DFT results

Compound & Space group & Functional & Result \\
\hline
rock salt rubidium fluoride & #225 & vdW-DF-cx & cell volume 180.9 Å³; number of atoms in the cell 8 \\
YScSe2 & P-3m1 & MS-PBEl & volume of the unit cell 90.97 Å³; number of atoms in the cell 4; volume per atom 22.74 Å³ \\
BaV$_{2}$O$_{2}$F$_{8}$ & #122 & hybrid DFT (HSE06) & conventional cell volume (Z = 4) 1710 Å³ \\
Mg$_{2}$ZnCd$_{3}$O$_{6}$ & #8 & SevenNet-l3i5 (machine-learned potential) & cell volume (24 atoms) 350.9 Å³; volume per atom 14.62 Å³ \\
LaNbB4 & P6/mmm & DFT-LDA & cell volume 64.65 Å³; number of atoms in the cell 6; volume per atom 10.78 Å³ \\
Mg$_{4}$PtPd$_{2}$Ag & #166 & DFT (PBEsol) & cell volume V (hexagonal axes, 24 atoms) 383.7 Å³; volume per atom 15.99 Å³ \\
FePtGeSi & #4 & MACE-MPA-0 (machine-learned potential) & volume of the conventional unit cell (Z = 2) 111.9 Å³ \\
NaCuMnSe$_{2}$ & #156 & DFT (r2SCAN) & unit-cell volume (Z = 1) 103.8 Å³ \\